Compound & Space group & Theory & Theoretical band gap [eV] \\
\hline
Y8Ge3SbTe4 & R-3m & r2SCAN+rVV10 & 0.00 \\